{"compound": "K2Cd(CO3)2", "space_group": "R-3m, rhombohedral", "method": "DFT-r2SCAN", "volume of the conventional unit cell (hexagonal axes) [Å³]": 438.9, "number of atoms in the cell": 33}
{"compound": "Cr2CoC", "space_group": "Pnma, orthorhombic", "method": "DFT-PBEsol", "conventional cell volume (16 atoms) [Å³]": 146.4}
{"compound": "PbSnSe2", "space_group": "R-3m, rhombohedral", "method": "DFT-PBEsol", "unit cell volume (hexagonal axes, 12 atoms) [Å³]": 328.3}
{"compound": "Na6ScTa3Si6O24", "space_group": "P1, triclinic", "method": "r²SCAN+rVV10", "unit cell volume (40 atoms) [Å³]": 508.0}
{"compound": "NiZnS4", "space_group": "P21/c", "method": "DFT-PBEsol", "cell volume (12 atoms) [Å³]": 186.1, "volume per atom [Å³]": 15.51}
{"compound": "AgSe", "space_group": "C2/m, monoclinic", "method": "rVV10", "unit cell volume [Å³]": 182.4, "number of atoms in the cell": 8, "volume per atom [Å³]": 22.80}
{"compound": "Pd3Pt2GaI2", "space_group": "I-4m2, tetragonal", "method": "DFT-r2SCAN", "conventional cell volume (16 atoms) [Å³]": 335.7}
{"compound": "GdFeO3", "space_group": "Pnma", "method": "r²SCAN+rVV10", "unit cell volume (20 atoms) [Å³]": 227.2}
{"compound": "SnGeSb4Se8", "space_group": "Cm, monoclinic", "method": "DFT-r2SCAN", "cell volume [Å³]": 822.5, "number of formula units Z": 2}
{"compound": "Cu2RuTe3", "space_group": "Pm, monoclinic", "method": "r²SCAN+rVV10", "cell volume V [Å³]": 1594, "number of atoms in the cell": 78, "volume per atom [Å³]": 20.44}
{"compound": "Cs2Sn2S5", "space_group": "P-43m", "method": "r²SCAN+rVV10", "unit-cell volume [Å³]": 707.8, "number of formula units Z": 2, "volume per atom [Å³]": 39.32}
{"compound": "Mg3Pd", "space_group": "P63/mmc, hexagonal", "method": "DFT-r2SCAN", "conventional cell volume [Å³]": 155.2, "number of formula units Z": 2}
{"compound": "Hf3Si4C7", "space_group": "R3m", "method": "SevenNet-0 (machine-learned potential)", "unit cell volume (hexagonal axes, 42 atoms) [Å³]": 530.4}
{"compound": "TiTa3Nb2C3", "space_group": "P3m1, trigonal", "method": "DFT (LDA)", "unit-cell volume (Z = 1) [Å³]": 119.1, "volume per atom [Å³]": 13.23}
{"compound": "CaLaPt2Si4", "space_group": "Amm2, orthorhombic", "method": "N12", "volume of the conventional unit cell [Å³]": 292.2, "number of formula units Z": 2}
{"compound": "Nd4SbTe3", "space_group": "I4/mmm", "method": "DFT-r2SCAN", "unit cell volume [Å³]": 517.9, "number of atoms in the cell": 16}